Ta₃AlC₂ MAX phase was studied in PET-OMAD-S (machine-learned potential), where its volume of the unit cell (Z = 2) equals 156.9 Å³ and its volume per atom equals 13.08 Å³.
Within LDA, ZrPtGa in P63/mmc is found to have a cell volume V of 98.64 Å³ and a number of atoms in the cell of 6.
Within PET-OMAD-S (machine-learned potential), Ga7P4As3 in R3m is found to have a unit cell volume (hexagonal axes) of 889.9 Å³ and a number of formula units Z of 3.
Within PET-OMAD-S (machine-learned potential), ZrSiC2 in Cm is found to have a conventional cell volume (Z = 4) of 195.6 Å³ and a volume per atom of 12.22 Å³.
Within SevenNet-l3i5 (machine-learned potential), Sc₂Ti₃Mn₃P₄ in Pmm2, No. 25 is found to have a unit cell volume of 173.4 Å³, a number of atoms in the cell of 12 and a volume per atom of 14.45 Å³.
GeSi7 in Pm was studied in r²SCAN, where its volume of the unit cell equals 163.5 Å³ and its number of formula units Z equals 1.
TaAuZn₂ in Fm3̄m, No. 225 was studied in HSE06, where its unit-cell volume (Z = 4) equals 251.6 Å³ and its volume per atom equals 15.73 Å³.
Within r2SCAN+rVV10, stannic oxide in Pbca, No. 61 is found to have a volume of the conventional unit cell of 300.7 Å³ and a number of atoms in the cell of 24.
Within r²SCAN, NiZn₂Al₆ in P6̄2m, No. 189 is found to have a conventional cell volume (9 atoms) of 134.1 Å³.
Within PBEsol, Sc5AgSe8 in F-43m is found to have a volume of the conventional unit cell of 1377 Å³, a number of formula units Z of 4 and a volume per atom of 24.58 Å³.
Within SevenNet-0 (machine-learned potential), NbIrCo in Cmcm, No. 63 is found to have a unit cell volume of 170.1 Å³ and a number of atoms in the cell of 12.
Within PBEsol, LaY₄ScO₉ in Cm, No. 8 is found to have a conventional cell volume of 404.8 Å³, a number of atoms in the cell of 30 and a volume per atom of 13.49 Å³.